| formula | symmetry | case | theory | V/N [Å³ per atom] |
|---|---|---|---|---|
| Li4SrSb2 | R-3m | - | PET-OMat-S (machine-learned potential) | 23 |
| TaIrCuIn | F-43m | - | PBEsol | 16 |
| Fe6Pd | P4/nmm | - | r2SCAN | 12 |
| Li3MoO3F3 | R3 | +1% biaxial strain in the (0001) plane | r2SCAN | 10 |
| InAl2NAs2 | P3m1 | -1.5% biaxial strain in the (0001) plane | rMS-RPBEl | 20 |
| NH4(HBr)Br | Imm2 | - | r²SCAN+rVV10 | 16 |
| AgCu2SbTe4 | I-42m | - | r2SCAN | 30 |
| TiRhPtZn | I-4m2 | - | MACE-MPA-0 (machine-learned potential) | 15 |